DFT results

Ba13In2 (P-1, triclinic) by r2SCAN -> N(E_F) 0.78 per eV per atom